Computed values

GaTi3N2 in P63/mmc by r2SCAN meta-GGA => unit cell volume 141.0 Å³, number of formula units Z 2
monoclinic Sc2Co2Si in C2/c by r2SCAN meta-GGA => unit cell volume 300.3 Å³, number of formula units Z 4, volume per atom 15.01 Å³
Ba8Bi3PI4 in R-3m by r2SCAN+rVV10 => unit cell volume (hexagonal axes, Z = 3) 2142 Å³, volume per atom 44.62 Å³
Ga2BNSb2 in Imm2 by PET-MAD-S 1.6 (machine-learned potential) => unit cell volume 218.3 Å³, number of formula units Z 2
Al4PN3 in P-43m by r2SCAN+D3(BJ) => unit cell volume (8 atoms) 99.53 Å³, volume per atom 12.44 Å³
cubic HfCu4Zn in F-43m by DFT-LDA => unit cell volume (24 atoms) 304.0 Å³
trigonal CeHgI6 in P-31m by r2SCAN+rVV10 => unit cell volume 329.1 Å³, number of atoms in the cell 8, volume per atom 41.14 Å³
orthorhombic InAl2N3 in Cmc21 by r2SCAN meta-GGA => unit cell volume 284.9 Å³, number of formula units Z 4, volume per atom 11.87 Å³
monoclinic Zr4RhSi4 in C2/m by r2SCAN meta-GGA => unit cell volume 308.5 Å³, number of formula units Z 2, volume per atom 17.14 Å³
Ta2Co2AlP in I-42d by vdW-DF2 => unit cell volume 383.5 Å³, number of atoms in the cell 24
D03-ordered Fe3Al by rVV10 => unit cell volume 190.2 Å³, number of atoms in the cell 16
D03 Cu3Sn by r2SCAN meta-GGA => unit cell volume (16 atoms) 225.0 Å³
tetragonal CuAgB2S4 in I-4 by PET-MAD-S 1.6 (machine-learned potential) => unit cell volume 242.5 Å³, number of formula units Z 2
trigonal Sn3Si3Bi in P3m1 by r2SCAN meta-GGA => unit cell volume 410.2 Å³, number of formula units Z 2, volume per atom 29.30 Å³
orthorhombic Rb4SrZnO4 in I222 by r2SCAN meta-GGA => unit cell volume (Z = 2) 421.8 Å³
rhombohedral HfCrCN in R3m by MACE-MPA-0 (machine-learned potential) => unit cell volume (hexagonal axes) 120.0 Å³, number of formula units Z 3
tetragonal ordered PbSe0.75S0.25 in P4/mmm by r2SCAN+rVV10 => unit cell volume (8 atoms) 226.2 Å³
rhombohedral GeSn8C in R3m by DFT (PBEsol) => unit cell volume (hexagonal axes, 30 atoms) 892.0 Å³, volume per atom 29.73 Å³
trigonal Cd2ZnTe3 in P3m1 by DFT (PBE) => unit cell volume (6 atoms) 203.8 Å³, volume per atom 33.97 Å³
rhombohedral MgHgSe2 in R3m by MACE-MPA-0 (machine-learned potential) => unit cell volume (hexagonal axes) 348.6 Å³, number of formula units Z 3
MgSnCl6 in R-3 by DFT (PBEsol) => unit cell volume (hexagonal axes, Z = 3) 560.8 Å³
monoclinic NiPd2Sb4 in Cm by DFT (PBEsol) => unit cell volume (14 atoms) 283.8 Å³
tetragonal Nb5Ge3 in I4/mcm by DFT (PBEsol) => unit cell volume (32 atoms) 522.2 Å³
hexagonal WReTe4 in P-6m2 by rev-vdW-DF2 => unit cell volume (6 atoms) 154.2 Å³, volume per atom 25.70 Å³
orthorhombic LiSbS2 in Pnma by r2SCAN meta-GGA => unit cell volume 358.7 Å³, number of atoms in the cell 16
tetragonal Ni6AlSb in P4/mmm by r2SCAN meta-GGA => unit cell volume (Z = 1) 93.92 Å³, volume per atom 11.74 Å³
rock salt GaAs in Fm-3m by HSEsol+SOC => unit cell volume 146.9 Å³, number of formula units Z 4
4H-BaRuO3 by CHGNet 0.3.0 (machine-learned potential) => unit cell volume 282.5 Å³, number of formula units Z 4
rhombohedral BaLa2Ir in R3m by r2SCAN+rVV10 => unit cell volume (hexagonal axes, 12 atoms) 475.6 Å³
hexagonal Mg2Ga in P63/mmc by r2SCAN+rVV10 => unit cell volume (Z = 2) 121.5 Å³, volume per atom 20.25 Å³
orthorhombic LiMoSiO4 in Pnma by r2SCAN+U => unit cell volume 299.9 Å³, number of atoms in the cell 28
Ta3V3In2 in I4mm by r2SCAN+SOC => unit cell volume (16 atoms) 273.0 Å³, volume per atom 17.06 Å³